Simulation summary

Within r2SCAN meta-GGA, Au4Ga3La2Sn (P-4m2, No. 115) is found to have a field gradient Vzz (La) of 5.13 ×10²¹ V/m², a field gradient's asymmetry (La) of 0.30, a quadrupole coupling size (La) of 25.6 MHz, a highest NQR line (La) of 5.43 MHz, a field gradient Vzz (Sn) of -11.7 ×10²¹ V/m² and a field gradient's asymmetry (Sn) of 0.00. Rh3B (Cmcm) was studied in r2SCAN meta-GGA, where its field gradient Vzz (B) equals -0.33 ×10²¹ V/m², its field gradient's asymmetry (B) equals 0.54, its quadrupole coupling size (B) equals 0.329 MHz and its highest NQR line (B) equals 0.172 MHz. Within r2SCAN meta-GGA, TlPaF6 (R-3m) is found to have a field gradient Vzz (Tl) of 6.76 ×10²¹ V/m², a field gradient's asymmetry (Tl) of 0.00, a field gradient Vzz (Pa) of -22.9 ×10²¹ V/m², a field gradient's asymmetry (Pa) of 0.00, a field gradient Vzz (F) of 2.76 ×10²¹ V/m² and a field gradient's asymmetry (F) of 0.51. WOCl4 (I4) was studied in r²SCAN+rVV10, where its field gradient Vzz (W) equals -10.9 ×10²¹ V/m², its field gradient's asymmetry (W) equals 0.00, its field gradient Vzz (O) equals 0.17 ×10²¹ V/m², its field gradient's asymmetry (O) equals 0.00, its quadrupole coupling size (O) equals 0.105 MHz and its highest NQR line (O) equals 0.032 MHz. Sr2MgSbO6 (Fm-3m) was studied in r2SCAN meta-GGA, where its field gradient Vzz (Sr) equals 0.00 ×10²¹ V/m², its field gradient Vzz (Mg) equals 0.00 ×10²¹ V/m², its field gradient Vzz (Sb) equals 0.00 ×10²¹ V/m², its field gradient Vzz (O) equals 4.19 ×10²¹ V/m², its field gradient's asymmetry (O) equals 0.00 and its quadrupole coupling size (O) equals 2.59 MHz. Within r²SCAN+rVV10, Cu2Te4ThTl2 (C2/m, No. 12) is found to have a field gradient Vzz (Th) of 4.23 ×10²¹ V/m², a field gradient's asymmetry (Th) of 0.67, a quadrupole coupling size (Th) of 318 MHz and a highest NQR line (Th) of 88.9 MHz. Within r²SCAN+U+rVV10, Br6GeMnTl2 (R-3, No. 148) is found to have a field gradient Vzz (Tl) of 7.48 ×10²¹ V/m², a field gradient's asymmetry (Tl) of 0.00, a field gradient Vzz (Mn) of 0.46 ×10²¹ V/m², a field gradient's asymmetry (Mn) of 0.01, a quadrupole coupling size (Mn) of 3.71 MHz and a highest NQR line (Mn) of 1.11 MHz. C15H17BrO3S (P-1, No. 2) was studied in r²SCAN+rVV10, where its field gradient Vzz (S) equals -2.75 ×10²¹ V/m², its field gradient's asymmetry (S) equals 0.50, its quadrupole coupling size (S) equals 4.62 MHz, its highest NQR line (S) equals 2.40 MHz, its field gradient Vzz (Br) equals 73.4 ×10²¹ V/m² and its field gradient's asymmetry (Br) equals 0.06.